With DFT-r2SCAN, we obtain for CuRhZr in Cmcm, no. 63 a unit cell volume of 193.2 Å³ and a number of atoms in the cell of 12.

Calculations on CoFe<sub>2</sub>Ga in F-43m, no. 216 with BEEF-vdW yield a volume of the unit cell of 192.8 Å³, a number of atoms in the cell of 16 and a volume per atom of 12.05 Å³.

Calculations on C<sub>2</sub>PTa in P6<sub>3</sub>mc, no. 186 with DFT (LDA) yield a conventional cell volume of 90.71 Å³ and a number of formula units Z of 2.

With r²SCAN+rVV10, we obtain for HgS<sub>4</sub>W<sub>2</sub> in R32, no. 155 a cell volume V (hexagonal axes) of 2955 Å³, a number of atoms in the cell of 147 and a volume per atom of 20.10 Å³.

Calculations on Mg<sub>2</sub>NiO<sub>4</sub>Zn in Cmmm, no. 65 with DFT-r2SCAN (remark: not the ground state) yield a volume of the conventional unit cell of 149.4 Å³, a number of atoms in the cell of 16 and a volume per atom of 9.336 Å³.

With DFT-PBE, we obtain for Ca<sub>2</sub>Ni<sub>3</sub>Si<sub>2</sub> in Pmma, no. 51 a cell volume of 243.6 Å³ and a number of formula units Z of 2.

With DFT-r2SCAN, we obtain for H<sub>6</sub>Li<sub>2</sub>Pt in Fm-3m, no. 225 a unit cell volume of 299.5 Å³ and a number of atoms in the cell of 36.

With r²SCAN0, we obtain for As<sub>2</sub>NaPb<sub>2</sub>Rb in Cm, no. 8 a unit-cell volume (12 atoms) of 378.3 Å³ and a volume per atom of 31.52 Å³.

Calculations on Th2SbON in I-4m2 with r²SCAN+D4 yield a unit-cell volume (Z = 2) of 209.9 Å³.

Calculations on Hf2Nb2N3 in R3m with DFT-PBEsol yield a unit cell volume (hexagonal axes, Z = 3) of 259.6 Å³.

Calculations on O<sub>7</sub>PbTi<sub>3</sub> in P2<sub>1</sub>/m, no. 11 with MACE-MPA-0+D3(BJ) (machine-learned potential) yield a cell volume V of 270.3 Å³ and a number of formula units Z of 2.

Calculations on A15 GaMo<sub>3</sub> with DFT-PBE yield a cell volume V (8 atoms) of 122.4 Å³.

With AM05, we obtain for Pd<sub>2</sub>Pt<sub>4</sub>Si<sub>3</sub> in Amm2, no. 38 a conventional cell volume (18 atoms) of 252.8 Å³.

With DFT-HSE06, we obtain for CdPb5S6 in C2/m a unit-cell volume (Z = 2) of 614.4 Å³ and a volume per atom of 25.60 Å³.

Calculations on TiCuAgF8 in P3m1 with MACE-MPA-0 (machine-learned potential) yield a unit-cell volume (11 atoms) of 149.4 Å³.

Calculations on BrClO<sub>2</sub>Sr<sub>2</sub>Zn in I4mm, no. 107 with DFT-r2SCAN yield a cell volume of 268.2 Å³, a number of atoms in the cell of 14 and a volume per atom of 19.16 Å³.